Computed values

formula; space group; functional; remark; result
Cu1 Ga1 Ti1 Zr1; F-43m; r²SCAN; -; "energy above the ground-state hull 104 meV per atom; E_coh per atom 4.61 eV per atom; density of states at the Fermi level 0.37 per eV per atom; bare electronic specific heat coefficient γ 3.52 mJ/(mol K²); D_calc 6.81 g/cm³"
Hf2ZnGe2; C2/m; r²SCAN; -; "energy above the ground-state hull 48 meV per atom; E_coh per atom 4.90 eV per atom; density of states at the Fermi level 0.21 per eV per atom; bare electronic specific heat coefficient γ 2.50 mJ/(mol K²); D_calc 10.91 g/cm³; formation energy E_f calculated with spin–orbit coupling (SOC) -0.508 eV per atom"
Pd2 Y1 Zn1; P6_3/mmc; r²SCAN; -; "energy above the ground-state hull 0.0 meV per atom; E_coh per atom 4.27 eV per atom; density of states at the Fermi level 0.43 per eV per atom; bare electronic specific heat coefficient γ 4.04 mJ/(mol K²); D_calc 8.24 g/cm³"
Co2 Ti1 V1; P4/mmm; r²SCAN; -; "energy above the ground-state hull 12 meV per atom; E_coh per atom 4.97 eV per atom; density of states at the Fermi level 0.76 per eV per atom; bare electronic specific heat coefficient γ 7.12 mJ/(mol K²); D_calc 7.09 g/cm³"
Au5 In1; R32; r²SCAN; -; "energy above the ground-state hull 0.0 meV per atom; E_coh per atom 3.35 eV per atom; density of states at the Fermi level 0.29 per eV per atom; bare electronic specific heat coefficient γ 4.02 mJ/(mol K²); D_calc 16.85 g/cm³; formation energy E_f calculated with spin–orbit coupling (SOC) -0.094 eV per atom"
Ba2PtAuN; P4/mmm; r2SCAN+rVV10; -; "energy above the ground-state hull 19 meV per atom; E_coh per atom 4.62 eV per atom; density of states at the Fermi level 0.39 per eV per atom; bare electronic specific heat coefficient γ 4.60 mJ/(mol K²); D_calc 9.07 g/cm³; formation energy E_f calculated with spin–orbit coupling (SOC) -0.763 eV per atom"
Cu1 Sm1 Sn1; P6_3/mmc; r²SCAN; 4f levels left out; "energy above the ground-state hull 38 meV per atom; density of states at the Fermi level 0.26 per eV per atom; bare electronic specific heat coefficient γ 1.83 mJ/(mol K²); D_calc 8.06 g/cm³; formation energy E_f calculated with spin–orbit coupling (SOC) -0.647 eV per atom"
Hf2TiPtN; P4/mmm; r²SCAN; -; "energy above the ground-state hull 98 meV per atom; E_coh per atom 6.86 eV per atom; density of states at the Fermi level 0.42 per eV per atom; bare electronic specific heat coefficient γ 4.95 mJ/(mol K²); D_calc 13.1 g/cm³; formation energy E_f calculated with spin–orbit coupling (SOC) -1.287 eV per atom"